| Compound | Symmetry | Functional | Remark | Magnetic moment [μB/formula unit] |
|---|---|---|---|---|
| IrBeSi | F4̄3m, No. 216 | PBEsol | - | 0.00 |
| In₃AlS₆ | R3, No. 146 | r2SCAN | - | 0.00 |
| ZrGeTe₄ | Cmc2₁, No. 36 | vdW-DF3-opt2 | - | 0.00 |
| BiPdS | P2₁3, No. 198 | r2SCAN | - | 0.00 |
| Li₄ZnO₃ | C2, No. 5 | r2SCAN | - | 0.00 |
| Mo₃Bi | Pmma, No. 51 | r2SCAN+rVV10 | - | 0.00 |
| Co₂PdNi₃ | C2/m, No. 12 | r2SCAN+rVV10 | another spin order may be lower | 6.38 |
| wurtzite-stannite Cu₂ZnSnS₄ | - | HSE06 | - | 0.00 |
| Li2Se | P63mc | r2SCAN+D4 | - | 0.00 |
| Co₆Pd₂Ni | C2/m, No. 12 | vdW-DF2 | another spin order may be lower | 11.04 |
| BaO₃ | P4̄2₁m, No. 113 | r2SCAN | - | 0.00 |
| Y₂MnNi₃P₄ | P4̄m2, No. 115 | r2SCAN | - | 0.00 |
| LaScIr2 | Fm-3m | r2SCAN | the magnetic order is undecided | 0.2 |
| Bi2O3 | Ia-3 | r2SCAN | - | 0.00 |
| Mg₂ZrAu | Ama2, No. 40 | r2SCAN | - | 0.00 |
| ZrPt₂In₇ | I4/mmm, No. 139 | r2SCAN | - | 0.00 |
| PbCd₂TiO₆ | R3, No. 146 | r2SCAN | - | 0.00 |
| Er₂FeCo₂ | Cmce, No. 64 | r2SCAN | 4f moments left out | 0.00 |
| Y₂Ir₉B₆ | R3̄m, No. 166 | r2SCAN | - | 0.00 |
| V4Pd4AgAu3 | C2 | r2SCAN | another spin order may be lower | 5.34 |
| Cs₃Au₃Bi₂ | R3̄m, No. 166 | r2SCAN | - | 0.00 |
| Li₂HfN₂ | P3̄m1, No. 164 | HSE06 | - | 0.00 |
| Ag₂Rh₃Zn | P4/mmm, No. 123 | HSE06 | another spin order may be lower | 2.97 |
| VAu₂ | Cmcm, No. 63 | WC | - | 0.00 |
| CrPS3 | C2/m | r2SCAN | other calculations of this phase find no net moment | 2.89 |
| Ni2RhPt | P4/mmm | r2SCAN | - | 3.11 |
| ScMgCF | P6₃mc, No. 186 | r2SCAN | - | 0.00 |
| La₃Mg₂Al | P4/mmm, No. 123 | r2SCAN | - | 0.00 |
| CoNi | Pnma, No. 62 | rev-vdW-DF2 | - | 2.32 |
| BaLaMgTaO₆ | R3, No. 146 | HSE06 | - | 0.00 |
| BaFe₂Se₄ | I422, No. 97 | r2SCAN | - | 0.00 |
| mullite-type Bi₂Fe₂Ga₂O₉ | - | PBE+U | - | 0.00 |